First-principles data

## CaZn2P2 (P-3m1), -3% uniaxial strain along [0001]
DFT (PBEsol) results
mean electron effective mass: 0.32 electron masses

## thallous chloride (TlCl) (Cmcm)
HSE06 with spin-orbit coupling where it matters results
mean electron effective mass: 0.36 electron masses
experiment: TlCl (Pm-3m): electron mass 0.56 m_e (polaron mass, low temperature, cyclotron resonance)

## NaNO2 (Imm2), +1% biaxial strain in the (010) plane, other dimensions held
DFT-LDA results
mean electron effective mass: 2.52 electron masses

## 2H-SiC (P63mc), +1.5% shear strain between [0001] and [11-20]
RPBE results
mean electron effective mass: 0.37 electron masses
experiment: unstrained SiC (alpha, wurtzite, P63mc): electron mass 0.6 m_e (300 K)

## Y4PbGe3O14 (R-3m)
r2SCAN meta-GGA results
mean electron effective mass: 0.50 electron masses

## ordered Sc0.5In0.5N (R-3m)
TPSS results
mean electron effective mass: 0.69 electron masses

## GaBAsSb (R3m)
DFT (PBEsol) results
mean electron effective mass: 0.30 electron masses

## Cs2SeCl6 (Fm-3m)
DFT-LDA results
mean electron effective mass: 0.59 electron masses

## ZnSiN2 (R3m), +1.5% biaxial strain in the (0001) plane
vdW-DF results
mean electron effective mass: 0.19 electron masses

## rubidium chloride (RbCl) (Pm-3m)
DFT (PBE) results
mean electron effective mass: 0.37 electron masses
experiment: RbCl (rock salt, Fm-3m): electron mass 1.04 m_e (polaron mass)

## ordered Ga0.5Al0.5P (P-4m2), +3.6% biaxial strain in the (110) plane, other dimensions held
DFT (PBEsol) results
remark: doubtful
mean electron effective mass: 0.18 electron masses

## ordered Mg0.75Cd0.25Te (P-43m)
DFT (PBEsol) results
mean electron effective mass: 0.15 electron masses

## AlIn3As2Te3 (Cm)
r2SCAN meta-GGA results
mean electron effective mass: 0.11 electron masses

## ordered HfS0.25Se1.75 (Cm)
rev-vdW-DF2 results
remark: doubtful
mean electron effective mass: 0.44 electron masses

## Al2GaSc3N6 (Cm), +3.38% shear strain between [100] and [001]
DFT (PBE) results
mean electron effective mass: 1.10 electron masses

## ordered Ga0.5Al0.5N (R3m)
DFT (PBE) results
mean electron effective mass: 0.21 electron masses

## antifluorite lithium selenide
DFT (PBEsol) results
mean electron effective mass: 0.37 electron masses

## zincite (zinc(II) oxide), +2.25% biaxial strain in the (0001) plane
DFT (PBE) results
mean electron effective mass: 0.13 electron masses
experiment: unstrained ZnO (hexagonal, P63mc): electron mass 0.27 m_e (300 K)

## antifluorite lithium sulphide (Fm-3m)
GLLB-SC results
mean electron effective mass: 0.42 electron masses

## GaB2N2P (I-4m2), on the lattice of AlB2N2P
DFT (PBE) results
mean electron effective mass: 0.41 electron masses

## B1 strontium sulphide, +1% uniaxial strain along [001], other dimensions held
optB86b-vdW results
remark: doubtful
mean electron effective mass: 0.41 electron masses

## BPS4 (I-4)
DFT (PBE) results
mean electron effective mass: 2.71 electron masses

## ZnCa2N2 (I4/mmm), +1.6% biaxial strain in the (001) plane
DFT (PBEsol) results
mean electron effective mass: 1.29 electron masses

## Rb4I3Br (Pm-3m)
DFT (PBEsol) results
mean electron effective mass: 0.34 electron masses

## sulvanite-type copper vanadium selenide
r2SCAN meta-GGA results
mean electron effective mass: 1.64 electron masses

## 2H-tin(IV) sulfide (P-3m1), -0.75% biaxial strain in the (0001) plane
DFT-LDA results
mean electron effective mass: 0.35 electron masses

## Pb2HfTiO6 (P4/mmm)
DFT (PBEsol) results
remark: doubtful
mean electron effective mass: 0.74 electron masses

## Cd4HgS5 (P3m1)
DFT (PBEsol) results
mean electron effective mass: 0.08 electron masses

## half-Heusler PdLuSb (F-43m)
DFT-LDA results
remark: doubtful: the gap is so narrow that the bands may be inverted
mean electron effective mass: 0.62 electron masses

## BiMgK (P4/nmm)
LDA (VWN) results
mean electron effective mass: 0.05 electron masses

## AlGa2P2N (I-4m2)
DFT-LDA results
mean electron effective mass: 0.16 electron masses

## CuPt-ordered In0.5Ga0.5P (R3m)
PW91 results
mean electron effective mass: 0.06 electron masses
experiment: In0.5Ga0.5P (partially ordered, R3m): electron mass 0.08 m_e (film, from linear shift of interface free-electron to acceptor line in GaAs/In0.5Ga0.5P heterostructure, magneto-photoluminescence)